Computed values

With HISS, we obtain for MgVF6 (Cm) (remark: another spin order may be lower) a magnetic moment per formula unit of 1.00 μB.
With vdW-DF-C09, we obtain for Fe4Pt3Pd2 (C2/m, #12) a magnetic moment per formula unit of 13.79 μB.
Calculations on tricesium hexafluoroaluminate (Cs3AlF6) (R-3c, #167) with r2SCAN yield a magnetic moment per formula unit of 0.00 μB.
Calculations on CdInBr3 (Pm-3m, #221) with r2SCAN yield a magnetic moment per formula unit of 0.00 μB.